Calculated properties

1. Ba$_{2}$VMoO$_{6}$ [I4/mmm, no. 139]: r2SCAN+U magnetic moment 0.00 μB/formula unit